First-principles data

VCu3Se2S2 [Cmm2, no. 35] / the RPA on a reaction (on r2SCAN's orbitals) / reaction energy ΔEr for liberating Se(s) at the RPA level 0.74 eV per Se atom